Calculated properties

When MgCd2PuO6 [No. 146] is calculated with r2SCAN, the average electron effective mass is 19.00 m_0.
We ran r2SCAN + SOC on Bi2MoO6 [No. 64] and found that its VB spin splitting is 0.00 meV, its valence-band spin-splitting constant is 0.00 eV Å, its SOC-induced conduction-band spin splitting is 0.00 meV and its k-linear conduction-band spin-splitting coefficient is 0.00 eV Å.